CdMnTe₂ (R3m)
functional: DFT-LDA
remark: not the ground state
net magnetic moment: 1.2 μB/atom

FrK(ClO₄)₂ (R3̄m)
functional: r²SCAN
calculated least direct gap: 6.50 eV
calculated band gap with spin-orbit coupling: 6.51 eV
calculated least direct gap with spin-orbit coupling: 6.51 eV

K₂LiIrF₆ (Fm3̄m)
functional: r²SCAN
formation energy: -2.6 eV/atom

BaAg4Sn6 (P-6m2)
functional: r²SCAN
permittivity at 633 nm (ε1): -17
permittivity at 633 nm (ε2): 20

BaCa₂Sb₂ (P3̄m1)
functional: r²SCAN + spin-orbit coupling
remark: The undoped crystal's own electrons and holes change the coefficient by 10 μV/K or more up to 10¹⁸ per cm³ at 900 K, and the second set's often at heavier doping and lower temperature too. Those values hang on the gap, and on giving electrons and holes the same relaxation time. r2SCAN usually makes a gap too narrow. HSE06 gives these bands a gap of 1.62 eV
undoped conductivity over relaxation time (900 K): 0.0018 ×10¹⁸ per Ω m s

LaNi₂Ga₃ (P6/mmm)
functional: r²SCAN
mean Bader charge (La): 1.42 e
mean Bader charge (Ni): -0.45 e
mean Bader charge (Ga): -0.18 e

RbCO₂F (P2₁/m)
functional: r²SCAN
mean Bader basin volume (Rb): 26.4 Å³
mean Bader basin volume (C): 3.7 Å³
mean Bader basin volume (O): 19.0 Å³
mean Bader basin volume (F): 16.9 Å³

TlMgInCl₆ (P3̄1c)
functional: HSE
calculated least direct gap: 4.41 eV
calculated band gap with spin-orbit coupling: 4.19 eV
calculated least direct gap with spin-orbit coupling: 4.36 eV

ScS(100) (Fm3̄m)/ZrGeTe₄(010) (Cmc2₁) stack
functional: r²SCAN+rVV10 with HSE06 band edges
remark: this method failed a lab check: a barrier's change between two metals on one substrate
electron barrier: 0.338 eV
hole barrier: 0.301 eV

CuSc₂TaN₄ (P2₁/m)
functional: r²SCAN
density: 6.78 g/cm³
energy above competing phases: 50 meV/atom
cohesive energy: 6.35 eV/atom

K₂NaNpSe₄ (P2/m)
functional: r²SCAN+rVV10
largest spin moment within a sphere: 2.63 μB

La₃Si (P4₂/n)
functional: GGA-PBEsol
shear modulus: 19 GPa
Young's modulus: 51 GPa